Simulation summary

compound & symmetry & theory & result \\
\hline
As1 Ba2 Ga1 Ge1 & Pmmn & r²SCAN+rVV10 & conventional cell volume (10 atoms) 312.3 Å³ \\
PtTe2 & C2/m & PBE+D3(BJ) & conventional cell volume (6 atoms) 144.6 Å³; volume per atom 24.11 Å³ \\